First-principles data

- rhombohedral YScIn2O6 (No. 146), free carriers (electrons): r2SCAN+SOC Seebeck coefficient S at T = 900 K and doping concentration 1e+18 cm⁻³ -520 uV/K, Seebeck coefficient S at T = 900 K and doping concentration 1e+19 cm⁻³ -324 uV/K, Seebeck coefficient S at T = 900 K and doping concentration 1e+20 cm⁻³ -145 uV/K
- trigonal Sb4SiTe7 (No. 164), holes in the valence band: r2SCAN+SOC (remark: The undoped crystal's own electrons and holes change the coefficient by 10 μV/K or more up to 10¹⁸ per cm³ at 300 K, up to 10¹⁹ at 600 K and up to 10²⁰ at 900 K, and the second set's often at heavier doping and lower temperature too. Those values hang on the gap, and on giving electrons and holes the same relaxation time. r2SCAN usually makes a gap too narrow. HSE06 gives these bands a gap of 0.08 eV) Seebeck coefficient S at T = 900 K and doping concentration 1e+20 cm⁻³ 170 uV/K
- tetragonal MgBeTe2 (No. 115), free carriers (electrons): r2SCAN+SOC Seebeck coefficient S at T = 900 K and doping concentration 1e+18 cm⁻³ -679 uV/K, Seebeck coefficient S at T = 900 K and doping concentration 1e+19 cm⁻³ -481 uV/K, Seebeck coefficient S at T = 900 K and doping concentration 1e+20 cm⁻³ -287 uV/K, Seebeck coefficient S at T = 900 K and doping concentration 1e+21 cm⁻³ -125 uV/K
- antiperovskite Sm3AlC, free carriers (electrons): r2SCAN+SOC (remark: The undoped crystal's own electrons and holes change the coefficient by 10 μV/K or more up to 10²¹ per cm³ at 300 K, up to 10²¹ at 600 K and up to 10²¹ at 900 K, and the second set's often at heavier doping and lower temperature too. Those values, of which some even have their sign reversed, hang on the overlap, and on giving electrons and holes the same relaxation time. r2SCAN can close a real gap) Seebeck coefficient S at T = 900 K and doping concentration 1e+18 cm⁻³ 16 uV/K, Seebeck coefficient S at T = 900 K and doping concentration 1e+19 cm⁻³ 16 uV/K, Seebeck coefficient S at T = 900 K and doping concentration 1e+20 cm⁻³ 9 uV/K, Seebeck coefficient S at T = 900 K and doping concentration 1e+21 cm⁻³ -49 uV/K
- monoclinic As5Te7I (No. 8), holes in the valence band: r2SCAN+SOC (remark: The undoped crystal's own electrons and holes change the coefficient by 10 μV/K or more up to 10¹⁹ per cm³ at 600 K and up to 10²⁰ at 900 K, and the second set's often at heavier doping and lower temperature too. Those values, of which some even have their sign reversed, hang on the gap, and on giving electrons and holes the same relaxation time. r2SCAN usually makes a gap too narrow. HSE06 gives these bands a gap of 0.57 eV) Seebeck coefficient S at T = 900 K and doping concentration 1e+18 cm⁻³ -155 uV/K, Seebeck coefficient S at T = 900 K and doping concentration 1e+19 cm⁻³ -97 uV/K, Seebeck coefficient S at T = 900 K and doping concentration 1e+20 cm⁻³ 208 uV/K, Seebeck coefficient S at T = 900 K and doping concentration 1e+21 cm⁻³ 101 uV/K
- orthorhombic Cs2S3 (dicesium trisulfide) (No. 36), free carriers (electrons): r2SCAN+SOC Seebeck coefficient S at T = 900 K and doping concentration 1e+18 cm⁻³ -628 uV/K, Seebeck coefficient S at T = 900 K and doping concentration 1e+19 cm⁻³ -430 uV/K, Seebeck coefficient S at T = 900 K and doping concentration 1e+20 cm⁻³ -238 uV/K, Seebeck coefficient S at T = 900 K and doping concentration 1e+21 cm⁻³ -78 uV/K
- BaCu2S2 (I4/mmm), holes: r2SCAN+SOC (remark: The undoped crystal's own electrons and holes change the coefficient by 10 μV/K or more up to 10¹⁸ per cm³ at 600 K and up to 10¹⁹ at 900 K, and the second set's often at heavier doping and lower temperature too. Those values, of which some even have their sign reversed, hang on the gap, and on giving electrons and holes the same relaxation time. r2SCAN usually makes a gap too narrow. HSE06 gives these bands a gap of 1.45 eV) Seebeck coefficient S at T = 900 K and doping concentration 1e+18 cm⁻³ -235 uV/K, Seebeck coefficient S at T = 900 K and doping concentration 1e+19 cm⁻³ 336 uV/K, Seebeck coefficient S at T = 900 K and doping concentration 1e+20 cm⁻³ 425 uV/K, Seebeck coefficient S at T = 900 K and doping concentration 1e+21 cm⁻³ 233 uV/K
- trigonal Sr3Al3NbSi2O14 (No. 150), free carriers (electrons): r2SCAN+SOC (remark: The electrons are so heavy that they may hop rather than move in bands, which the calculation assumes) Seebeck coefficient S at T = 900 K and doping concentration 1e+18 cm⁻³ -816 uV/K, Seebeck coefficient S at T = 900 K and doping concentration 1e+19 cm⁻³ -618 uV/K, Seebeck coefficient S at T = 900 K and doping concentration 1e+20 cm⁻³ -419 uV/K, Seebeck coefficient S at T = 900 K and doping concentration 1e+21 cm⁻³ -216 uV/K
- orthorhombic SrCaTi2O6 (No. 26), holes in the valence band: r2SCAN+SOC Seebeck coefficient S at T = 900 K and doping concentration 1e+18 cm⁻³ 875 uV/K, Seebeck coefficient S at T = 900 K and doping concentration 1e+19 cm⁻³ 676 uV/K, Seebeck coefficient S at T = 900 K and doping concentration 1e+20 cm⁻³ 478 uV/K, Seebeck coefficient S at T = 900 K and doping concentration 1e+21 cm⁻³ 280 uV/K
- cubic cesium tin tribromide, holes in the valence band: r2SCAN+SOC (remark: The undoped crystal's own electrons and holes change the coefficient by 10 μV/K or more up to 10¹⁸ per cm³ at 600 K and up to 10¹⁸ at 900 K, and the second set's often at heavier doping and lower temperature too. Those values hang on the gap, and on giving electrons and holes the same relaxation time. r2SCAN usually makes a gap too narrow. HSE06 gives these bands a gap of 0.34 eV) Seebeck coefficient S at T = 900 K and doping concentration 1e+18 cm⁻³ 123 uV/K, Seebeck coefficient S at T = 900 K and doping concentration 1e+19 cm⁻³ 127 uV/K
- hexagonal LuCuSn (No. 186), holes in the valence band: r2SCAN+SOC (remark: The undoped crystal's own electrons and holes change the coefficient by 10 μV/K or more up to 10²¹ per cm³ at 300 K, up to 10²¹ at 600 K and up to 10²¹ at 900 K, and the second set's often at heavier doping and lower temperature too. Those values, of which some even have their sign reversed, hang on the overlap, and on giving electrons and holes the same relaxation time. r2SCAN can close a real gap. HSE06 gives these bands no gap) Seebeck coefficient S at T = 900 K and doping concentration 1e+18 cm⁻³ -29 uV/K, Seebeck coefficient S at T = 900 K and doping concentration 1e+19 cm⁻³ -29 uV/K, Seebeck coefficient S at T = 900 K and doping concentration 1e+20 cm⁻³ -28 uV/K, Seebeck coefficient S at T = 900 K and doping concentration 1e+21 cm⁻³ -8 uV/K
- orthorhombic Al4GeS7 (No. 31), free carriers (electrons): r2SCAN+SOC Seebeck coefficient S at T = 900 K and doping concentration 1e+18 cm⁻³ -741 uV/K, Seebeck coefficient S at T = 900 K and doping concentration 1e+19 cm⁻³ -543 uV/K, Seebeck coefficient S at T = 900 K and doping concentration 1e+20 cm⁻³ -345 uV/K, Seebeck coefficient S at T = 900 K and doping concentration 1e+21 cm⁻³ -156 uV/K
- rhombohedral Li3AlH6 (lithium hexahydroaluminate) (No. 148), free carriers (electrons): r2SCAN+SOC Seebeck coefficient S at T = 900 K and doping concentration 1e+18 cm⁻³ -785 uV/K, Seebeck coefficient S at T = 900 K and doping concentration 1e+19 cm⁻³ -587 uV/K, Seebeck coefficient S at T = 900 K and doping concentration 1e+20 cm⁻³ -388 uV/K, Seebeck coefficient S at T = 900 K and doping concentration 1e+21 cm⁻³ -193 uV/K
- Mg2(BO3)F (Pnma), holes: HSE06+SOC (remark: The holes are so heavy that they may hop rather than move in bands, which the calculation assumes) Seebeck coefficient S at T = 900 K and doping concentration 1e+18 cm⁻³ 864 uV/K, Seebeck coefficient S at T = 900 K and doping concentration 1e+19 cm⁻³ 666 uV/K, Seebeck coefficient S at T = 900 K and doping concentration 1e+20 cm⁻³ 468 uV/K, Seebeck coefficient S at T = 900 K and doping concentration 1e+21 cm⁻³ 267 uV/K
- Mg3In2Se6 (R3), holes: r2SCAN+SOC Seebeck coefficient S at T = 900 K and doping concentration 1e+18 cm⁻³ 703 uV/K, Seebeck coefficient S at T = 900 K and doping concentration 1e+19 cm⁻³ 505 uV/K, Seebeck coefficient S at T = 900 K and doping concentration 1e+20 cm⁻³ 309 uV/K, Seebeck coefficient S at T = 900 K and doping concentration 1e+21 cm⁻³ 123 uV/K
- rhombohedral KYTe2 (No. 166), holes in the valence band: r2SCAN+SOC Seebeck coefficient S at T = 900 K and doping concentration 1e+18 cm⁻³ 568 uV/K, Seebeck coefficient S at T = 900 K and doping concentration 1e+19 cm⁻³ 373 uV/K, Seebeck coefficient S at T = 900 K and doping concentration 1e+20 cm⁻³ 191 uV/K, Seebeck coefficient S at T = 900 K and doping concentration 1e+21 cm⁻³ 73 uV/K
- epsilon-indium(III) sulfide, holes in the valence band: r2SCAN+SOC (remark: The undoped crystal's own electrons and holes change the coefficient by 10 μV/K or more up to 10¹⁸ per cm³ at 900 K, and the second set's often at heavier doping and lower temperature too. Those values hang on the gap, and on giving electrons and holes the same relaxation time. r2SCAN usually makes a gap too narrow. HSE06 gives these bands a gap of 1.40 eV) Seebeck coefficient S at T = 900 K and doping concentration 1e+18 cm⁻³ 575 uV/K, Seebeck coefficient S at T = 900 K and doping concentration 1e+19 cm⁻³ 599 uV/K, Seebeck coefficient S at T = 900 K and doping concentration 1e+20 cm⁻³ 404 uV/K, Seebeck coefficient S at T = 900 K and doping concentration 1e+21 cm⁻³ 216 uV/K
- SrCu2GeS4 (P3221), holes: HSE06+SOC Seebeck coefficient S at T = 900 K and doping concentration 1e+18 cm⁻³ 668 uV/K, Seebeck coefficient S at T = 900 K and doping concentration 1e+19 cm⁻³ 470 uV/K, Seebeck coefficient S at T = 900 K and doping concentration 1e+20 cm⁻³ 277 uV/K, Seebeck coefficient S at T = 900 K and doping concentration 1e+21 cm⁻³ 117 uV/K
- orthorhombic Na2PdSe2 (No. 36), free carriers (electrons): HSE06+SOC Seebeck coefficient S at T = 900 K and doping concentration 1e+18 cm⁻³ -697 uV/K, Seebeck coefficient S at T = 900 K and doping concentration 1e+19 cm⁻³ -499 uV/K, Seebeck coefficient S at T = 900 K and doping concentration 1e+20 cm⁻³ -303 uV/K, Seebeck coefficient S at T = 900 K and doping concentration 1e+21 cm⁻³ -127 uV/K
- orthorhombic Ag2SnGeS4 (No. 31), free carriers (electrons): r2SCAN+SOC Seebeck coefficient S at T = 900 K and doping concentration 1e+18 cm⁻³ -760 uV/K, Seebeck coefficient S at T = 900 K and doping concentration 1e+19 cm⁻³ -562 uV/K, Seebeck coefficient S at T = 900 K and doping concentration 1e+20 cm⁻³ -364 uV/K, Seebeck coefficient S at T = 900 K and doping concentration 1e+21 cm⁻³ -171 uV/K
- orthorhombic Ca4N2S (No. 63), holes in the valence band: r2SCAN+SOC Seebeck coefficient S at T = 900 K and doping concentration 1e+18 cm⁻³ 740 uV/K, Seebeck coefficient S at T = 900 K and doping concentration 1e+19 cm⁻³ 547 uV/K, Seebeck coefficient S at T = 900 K and doping concentration 1e+20 cm⁻³ 350 uV/K, Seebeck coefficient S at T = 900 K and doping concentration 1e+21 cm⁻³ 165 uV/K
- orthorhombic ZnAlON (No. 29), free carriers (electrons): r2SCAN+SOC Seebeck coefficient S at T = 900 K and doping concentration 1e+18 cm⁻³ -477 uV/K, Seebeck coefficient S at T = 900 K and doping concentration 1e+19 cm⁻³ -283 uV/K, Seebeck coefficient S at T = 900 K and doping concentration 1e+20 cm⁻³ -115 uV/K
- monoclinic Y2MgZrO6 (No. 14), free carriers (electrons): r2SCAN+SOC Seebeck coefficient S at T = 900 K and doping concentration 1e+18 cm⁻³ -709 uV/K, Seebeck coefficient S at T = 900 K and doping concentration 1e+19 cm⁻³ -511 uV/K, Seebeck coefficient S at T = 900 K and doping concentration 1e+20 cm⁻³ -316 uV/K, Seebeck coefficient S at T = 900 K and doping concentration 1e+21 cm⁻³ -143 uV/K
- orthorhombic BaLaAgSe3 (No. 63), holes in the valence band: r2SCAN+SOC Seebeck coefficient S at T = 900 K and doping concentration 1e+18 cm⁻³ 683 uV/K, Seebeck coefficient S at T = 900 K and doping concentration 1e+19 cm⁻³ 485 uV/K, Seebeck coefficient S at T = 900 K and doping concentration 1e+20 cm⁻³ 292 uV/K, Seebeck coefficient S at T = 900 K and doping concentration 1e+21 cm⁻³ 128 uV/K
- tetragonal Ta2Rh2InSb (No. 122), holes in the valence band: r2SCAN+SOC (remark: The undoped crystal's own electrons and holes change the coefficient by 10 μV/K or more up to 10¹⁹ per cm³ at 900 K, and the second set's often at heavier doping and lower temperature too. Those values hang on the gap, and on giving electrons and holes the same relaxation time. HSE06 gives these bands a gap of 1.21 eV) Seebeck coefficient S at T = 900 K and doping concentration 1e+18 cm⁻³ 202 uV/K, Seebeck coefficient S at T = 900 K and doping concentration 1e+19 cm⁻³ 492 uV/K, Seebeck coefficient S at T = 900 K and doping concentration 1e+20 cm⁻³ 314 uV/K, Seebeck coefficient S at T = 900 K and doping concentration 1e+21 cm⁻³ 159 uV/K
- Y2TeO6 (P212121), holes: r2SCAN+SOC (remark: The holes are so heavy that they may hop rather than move in bands, which the calculation assumes) Seebeck coefficient S at T = 900 K and doping concentration 1e+18 cm⁻³ 858 uV/K, Seebeck coefficient S at T = 900 K and doping concentration 1e+19 cm⁻³ 659 uV/K, Seebeck coefficient S at T = 900 K and doping concentration 1e+20 cm⁻³ 461 uV/K, Seebeck coefficient S at T = 900 K and doping concentration 1e+21 cm⁻³ 260 uV/K
- brucite (magnesium dihydroxide), free carriers (electrons): HSE06+SOC Seebeck coefficient S at T = 900 K and doping concentration 1e+18 cm⁻³ -534 uV/K, Seebeck coefficient S at T = 900 K and doping concentration 1e+19 cm⁻³ -338 uV/K, Seebeck coefficient S at T = 900 K and doping concentration 1e+20 cm⁻³ -156 uV/K
- tetragonal Zr2TiNi4Sb4 (No. 121), free carriers (electrons): r2SCAN+SOC (remark: The undoped crystal's own electrons and holes change the coefficient by 10 μV/K or more up to 10¹⁸ per cm³ at 600 K and up to 10¹⁹ at 900 K, and the second set's often at heavier doping and lower temperature too. Those values hang on the gap, and on giving electrons and holes the same relaxation time. HSE06 gives these bands a gap of 0.69 eV) Seebeck coefficient S at T = 900 K and doping concentration 1e+18 cm⁻³ -95 uV/K, Seebeck coefficient S at T = 900 K and doping concentration 1e+19 cm⁻³ -309 uV/K, Seebeck coefficient S at T = 900 K and doping concentration 1e+20 cm⁻³ -341 uV/K, Seebeck coefficient S at T = 900 K and doping concentration 1e+21 cm⁻³ -165 uV/K
- tetragonal Sr2SeS (No. 123), free carriers (electrons): r2SCAN+SOC Seebeck coefficient S at T = 900 K and doping concentration 1e+18 cm⁻³ -637 uV/K, Seebeck coefficient S at T = 900 K and doping concentration 1e+19 cm⁻³ -439 uV/K, Seebeck coefficient S at T = 900 K and doping concentration 1e+20 cm⁻³ -246 uV/K, Seebeck coefficient S at T = 900 K and doping concentration 1e+21 cm⁻³ -88 uV/K
- orthorhombic YZnInSe3 (No. 63), holes in the valence band: HSE06+SOC Seebeck coefficient S at T = 900 K and doping concentration 1e+18 cm⁻³ 630 uV/K, Seebeck coefficient S at T = 900 K and doping concentration 1e+19 cm⁻³ 432 uV/K, Seebeck coefficient S at T = 900 K and doping concentration 1e+20 cm⁻³ 238 uV/K, Seebeck coefficient S at T = 900 K and doping concentration 1e+21 cm⁻³ 78 uV/K
- rhombohedral CdAlSbTe (No. 160), free carriers (electrons): HSE06+SOC Seebeck coefficient S at T = 900 K and doping concentration 1e+18 cm⁻³ -480 uV/K, Seebeck coefficient S at T = 900 K and doping concentration 1e+19 cm⁻³ -309 uV/K, Seebeck coefficient S at T = 900 K and doping concentration 1e+20 cm⁻³ -205 uV/K
- Ag2HgSiSeS3 (Cm), holes: r2SCAN+SOC (remark: The undoped crystal's own electrons and holes change the coefficient by 10 μV/K or more up to 10¹⁸ per cm³ at 600 K and up to 10¹⁹ at 900 K, and the second set's often at heavier doping and lower temperature too. Those values, of which some even have their sign reversed, hang on the gap, and on giving electrons and holes the same relaxation time. r2SCAN usually makes a gap too narrow. HSE06 gives these bands a gap of 1.33 eV) Seebeck coefficient S at T = 900 K and doping concentration 1e+18 cm⁻³ -101 uV/K, Seebeck coefficient S at T = 900 K and doping concentration 1e+19 cm⁻³ 463 uV/K, Seebeck coefficient S at T = 900 K and doping concentration 1e+20 cm⁻³ 319 uV/K, Seebeck coefficient S at T = 900 K and doping concentration 1e+21 cm⁻³ 142 uV/K